Computed values

Compound; Symmetry; Case; experimental value; Method; Remark; Result
Na4Zn; I4/mmm; -; -; HSE06; -; lowest zone-centre optic mode frequency (negative when imaginary) 50.80 cm⁻¹
CsCl-type ScAg; -; -; -; PBEsol; -; bulk modulus B 92 GPa
LiAlP2Se6; C2; -; -; r2SCAN+rVV10; -; "⟨q_Bader⟩(Li) 0.89 e; ⟨q_Bader⟩(Al) 2.20 e; ⟨q_Bader⟩(P) 0.40 e; ⟨q_Bader⟩(Se) -0.65 e"
TiNb2Te6; C2/m; -; -; r2SCAN+rVV10; metallic, and in good metals electrons carry most of the heat; "Pugh's ratio B/G 1.32; longitudinal wave velocity 2.94 km s⁻¹; S-wave velocity VS 1.81 km s⁻¹; mean sound speed 1.99 km s⁻¹; characteristic Debye temperature Θ 197 K; minimum lattice thermal conductivity 0.40 W m⁻¹ K⁻¹"
SrTa2O6 (100)/Ge (110) heterointerface; -; -; -; r2SCAN+rVV10 with HSE06 band edges; -; "valence band offset of SrTa2O6 with respect to Ge -4.94 eV; conduction band offset of SrTa2O6 with respect to Ge -0.811 eV"
CaFeO(AsO4); P212121; -; -; r2SCAN+U; -; "electron DOS mass mde 25 m_e; effective density of states at the conduction band edge at 300 K 3.1e+21 per cm³; energy difference from the first conduction band to the next with the same spin 0.00 eV; effective mass of a hole (m*h) 6.6 m_e; hole density-of-states effective mass 4.6 m_e; valence band effective density of states Nv at 300 K 2.5e+20 per cm³"
diindium pentatelluride(I); -; -; -; HSE06; -; computed bandgap energy 1.33 eV
La3MgAlTe7 (lanthanum magnesium aluminum telluride); P63; -; -; r2SCAN+rVV10; -; "shortest Al–Te bond length 2.59 Å; shortest Mg–Te bond length 2.94 Å; shortest La–Te bond length 3.22 Å"
barium copper tin sulfide; C2; -; -; r2SCAN + spin-orbit coupling; The undoped crystal's own electrons and holes change the coefficient by 10 μV/K or more up to 10¹⁸ per cm³ at 900 K, and the second set's often at heavier doping and lower temperature too. Those values hang on the gap, and on giving electrons and holes the same relaxation time. r2SCAN usually makes a gap too narrow. HSE06 gives these bands a gap of 2.13 eV; ratio of electrical conductivity to relaxation time at 900 K without doping 0.0054 ×10¹⁸ per Ω m s
Ca5MgTe6; C2/m; F on Te's site, site 4i at 0.26 0 0.74, in the growth that favours it most; -; r2SCAN+rVV10 with HSE06 band edges; -; formation energy with the Fermi level at midgap 1.49 eV
caesium platinide; P63/mmc; conduction electrons; -; HSE06 + spin-orbit coupling; -; "Seebeck coefficient S at T = 300 K and doping concentration 1e+18 cm⁻³ -666 μV K⁻¹; Seebeck coefficient S at T = 300 K and doping concentration 1e+19 cm⁻³ -468 μV K⁻¹; Seebeck coefficient S at T = 300 K and doping concentration 1e+20 cm⁻³ -270 μV K⁻¹; Seebeck coefficient S at T = 300 K and doping concentration 1e+21 cm⁻³ -90 μV K⁻¹"
Li4SeO5; C2/c; H_{i}; -; r2SCAN with HSE06 band edges; -; "zero-phonon line (ZPL) for hole capture at q = 0 3.16 eV; reorganization energy for hole capture by the q = 0 defect 1.70 eV; average vibrational quantum for hole capture by a center of charge 0 70 meV; lower bound on the Huang–Rhys factor S for hole capture in charge state 0 24.1; classical NMP hole-capture barrier (initial charge state 0) 0.32 eV; emission peak energy for radiative hole capture in charge state 0 1.47 eV"
Ag5HgSbO6; P-31c; -; -; r²SCAN; -; "number of 5p electrons per antimony atom in filled states 1.1; occupied Sb 5p band center relative to the Fermi level -5.40 eV; number of 2p electrons per oxygen atom in filled states 5.1; occupied O 2p band center relative to the Fermi level -3.49 eV"
CaTiTeO6; P312; conduction electrons; -; HSE06 + spin-orbit coupling; -; "Seebeck coefficient S at T = 900 K and doping concentration 1e+18 cm⁻³ -642 μV K⁻¹; Seebeck coefficient S at T = 900 K and doping concentration 1e+19 cm⁻³ -445 μV K⁻¹; Seebeck coefficient S at T = 900 K and doping concentration 1e+20 cm⁻³ -252 μV K⁻¹; Seebeck coefficient S at T = 900 K and doping concentration 1e+21 cm⁻³ -89 μV K⁻¹"
SmIr2B2 (samarium iridium boride); Fddd; -; -; r²SCAN; -; "shear modulus μ 53.1 GPa; E-modulus 147 GPa; Poisson ratio 0.38; ρ_calc 12.5 g/cm^3; B 207 GPa; universal anisotropy index A^U 2.8"
Ba4PtTi2O10 (barium platinum titanium oxide); Cmce; V_{Pt}, in the growth that favours it most; -; r2SCAN with HSE06 band edges; further charges may be stable; "formation energy at the VBM for charge state +2 3.33 eV; formation energy at the VBM for charge state +1 3.98 eV; formation energy at the VBM for charge state 0 4.50 eV; formation energy at the VBM for charge state -2 6.38 eV; formation energy at the VBM for charge state -3 7.21 eV; formation energy at the VBM for charge state -4 8.23 eV"
intermetallic LaSc4Al5; P4/mmm; -; -; r²SCAN; -; "color coordinate L* 81; a* (CIELAB colour) 0.00; CIELAB b* 1; C* value in CIELAB color space 1"
InGa3Sb4; P3m1; -; Ga0.75In0.25Sb (alloy, F-43m): band gap 0.5 eV (polycrystal, 300 K, electrical and optical); M05-2X; -; "computed widest band gap in the vicinity of the Fermi level 2.596 eV; computed electronic gap between occupied and empty levels 2.596 eV"
intermetallic MnRh2Pt8; C2/m; -; -; r²SCAN; -; atomic volume 14.9 Å³ per atom
Rb6AuI2Cl3; C2/m; -; -; r2SCAN+rVV10; -; "⟨q_Bader⟩(Rb) 0.83 e; ⟨q_Bader⟩(Au) -0.80 e; ⟨q_Bader⟩(I) -0.80 e; ⟨q_Bader⟩(Cl) -0.86 e"
ordered Al0.5Ga0.5B2; Immm; -; -; MACE-MPA-0 (machine-learned potential); -; formation energy per atom 0.21 eV atom⁻¹
intermetallic MgTa4Ir5; P4/mmm; -; -; r²SCAN; -; computed bandgap energy 0.00 eV
C9H11CdCl2NO6; P-1; -; -; r2SCAN+rVV10; -; "ΔE_hull 185 meV atom⁻¹; atomisation energy per atom 4.63 eV atom⁻¹; ρ_calc 2.15 g/cm^3"
B1 yttrium monoselenide; -; -; bulk modulus 82 GPa; r²SCAN; -; bulk modulus B 85 GPa